First-principles data

formula & space group & theory & result \\
\hline
Cs2AgInBr2Cl4 & I4/mmm & PBE+D3(BJ) & unit cell volume 611.9 Å³; number of atoms in the cell 20; volume per atom 30.59 Å³ \\
CdCl2 & P-4m2 & PET-OMAD-S+D3(BJ) (machine-learned potential) & cell volume (3 atoms) 79.61 Å³ \\
ordered HfIn0.5Al0.5 & P4/mmm & HSE & volume of the conventional unit cell 80.40 Å³; number of atoms in the cell 4; volume per atom 20.10 Å³ \\
InAlB2N4 & R3m & GGA-PBE & volume of the unit cell (hexagonal axes) 227.1 Å³; number of formula units Z 3 \\